Task: estimate the PET-MAD-S 1.6 (machine-learned potential) result for MgZnHg₄Se₄Te₂ in Cm (at 8 GPa).
Answer: lowest zone-centre optic mode frequency (negative when imaginary) 18.62 cm-1

Task: estimate the PBEsol result for Ta₄AuC₂S in P-6m2.
Answer: bulk modulus B 236 GPa

Q: What does r²SCAN give for a substitutional Ir impurity at the Sr site (9-fold site) in n = 2 Ruddlesden–Popper Sr₃Ti₂O₇ (1 in 12)?
A: The substitution energy is 8.48 eV.

Q: What does r²SCAN give for Ta₂Co₂Zn in P4/mbm?
A: The average atomic basin volume of tantalum from Bader analysis is 14.2 Å^3, the average atomic basin volume of cobalt from Bader analysis is 14.1 Å^3 and the average atomic basin volume of zinc from Bader analysis is 14.5 Å^3.

Q: What does r²SCAN give for ScAg3As2O8 in C2/m (+2.4% biaxial strain in the (100) plane, other dimensions held)?
A: The computed minimum direct energy gap is 1.569 eV.

Q: What does r²SCAN give for CaCu3Ga2Ta2O12 in Pn-3?
A: The distance to the convex hull is 47 meV atom⁻¹, the cohesive energy is 5.66 eV/atom, the ρ_calc is 7.40 g/cm³ and the spin-orbit-corrected formation energy per atom is -2.185 eV/atom.

Q: What does PET-MAD, harmonic, on a structure that the potential relaxed and DFT didn't give for ZnAl₂SnO₆ in Cm?
A: The lowest Γ-point optical phonon frequency from a machine-learned potential (negative if imaginary) is 42 cm-1, the maximum phonon frequency at Γ from a machine-learned interatomic potential (no NAC) is 817 cm-1, the MLIP-predicted frequency of the softest cell-doubling mode (negative for an unstable mode) is 21 cm-1, the frequency of the most unstable phonon mode with a machine-learned interatomic potential (negative, or 0 if all modes are stable) is 0 cm-1, the highest phonon wavenumber calculated with a machine-learning force field is 817 cm-1 and the mean phonon frequency ⟨ω⟩ (MLIP) is 417 cm-1.

Task: estimate the r²SCAN+rVV10 result for Cs₂Ni₃Se₄ in Fmmm.
Answer: main component Vzz of the EFG tensor at Cs -5.80 ×10²¹ V/m², asymmetry parameter η of the Cs EFG tensor 0.43, Cs NQCC (absolute value) 0.481 MHz, frequency of the uppermost Cs NQR line 0.101 MHz, main component Vzz of the EFG tensor at Se -2.64 ×10²¹ V/m² and asymmetry parameter η of the Se EFG tensor 0.30

Measurements on unstrained Ru2Ge3 (high-temperature, P-4c2) find a band gap of 0.34 eV (thermal gap).
Task: estimate the TASK result for tetragonal Ru₂Ge₃ (+3% biaxial strain in the (001) plane, other dimensions held).
Answer: computed minimum direct energy gap 0.323 eV

Task: estimate the r²SCAN result for Rb₂NaTiOF₅ in I4mm.
Answer: E(VB) − E(VB−1) 0.00 eV

Task: estimate the WC result for ordered Cd₀.₇₅Hg₀.₂₅Te in Amm2 (remark: doubtful: it includes the strain energy of another functional's geometry).
Answer: E_form -0.26 eV/atom

Q: What does r²SCAN with HSE06 band edges give for an As vacancy in BaMgAsF in P4/nmm (in the growth that favours it most) (remark: further charges may be stable)?
A: The midgap formation energy is 0.63 eV.